Computed values

* Cl2Hg3Te2 in No. 199: r2SCAN+D4 volume of the conventional unit cell (28 atoms) 824.6 Å³
* AuCd in No. 194: PBE volume of the conventional unit cell 92.50 Å³, number of atoms in the cell 4, volume per atom 23.12 Å³